According to DFT (PBEsol), Be2Ge2PAs3 (C2) has a unit-cell volume of 304.2 Å³, a number of formula units Z of 2 and a volume per atom of 19.01 Å³.